Simulation summary

Cr5Se8 [C2/m, monoclinic]
functional: DFT-r2SCAN
largest atomic moment: 3.01 μB
magnetisation: 0.61 T
size of the spin polarisation at Fermi level: 87 %
lead of parallel spins over the best other order: 15 meV per magnetic atom

CrPoAt [P21/m]
functional: r2SCAN+rVV10
largest atomic moment: 3.43 μB
magnetisation: 0.00 T
lead of parallel spins over the best other order: -14 meV per magnetic atom

Ni5O8 [P6_3mc, hexagonal]
functional: r2SCAN+U
largest atomic moment: 1.63 μB
magnetisation: 0.00 T
lead of parallel spins over the best other order: -38 meV per magnetic atom

CuPdO3 [C2/m, monoclinic]
functional: r2SCAN+U
largest atomic moment: 0.69 μB
magnetisation: 0.00 T
lead of parallel spins over the best other order: -9 meV per magnetic atom

SrPrTc2O5N [I222, orthorhombic]
functional: DFT-r2SCAN
remark: 4f moments left out
largest atomic moment: 1.16 μB
magnetisation: 0.00 T
lead of parallel spins over the best other order: -174 meV per magnetic atom

Cu2RuO5 [C2/c]
functional: DFT-r2SCAN
largest atomic moment: 0.69 μB
magnetisation: 0.00 T

Sc4MnCo6Si [P-3m1, trigonal]
functional: r2SCAN+rVV10
remark: the magnetic order is undecided
largest atomic moment: 3.19 μB
magnetisation: 0.00 T
size of the spin polarisation at Fermi level: 0.00 %
lead of parallel spins over the best other order: -2 meV per magnetic atom

Nb6V3O11 [P-3m1, trigonal]
functional: r2SCAN+U
largest atomic moment: 2.14 μB
magnetisation: 0.00 T
lead of parallel spins over the best other order: -149 meV per magnetic atom

Zn4MnS5 [P3m1]
functional: DFT-r2SCAN
largest atomic moment: 4.10 μB
magnetisation: 0.00 T
lead of parallel spins over the best other order: -137 meV per magnetic atom

V2ZnSi3 [P-1, triclinic]
functional: DFT-r2SCAN
largest atomic moment: 0.83 μB
magnetisation: 0.00 T
size of the spin polarisation at Fermi level: 0.00 %

Pb7Mn2Si6O21 [P-1, triclinic]
functional: DFT-r2SCAN
largest atomic moment: 4.21 μB
magnetisation: 0.00 T
lead of parallel spins over the best other order: -5 meV per magnetic atom

Bi2IrO5(O2) [P1, triclinic]
functional: r2SCAN+rVV10
largest atomic moment: 0.54 μB
magnetisation: 0.00 T
size of the spin polarisation at Fermi level: 9 %
lead of parallel spins over the best other order: -22 meV per magnetic atom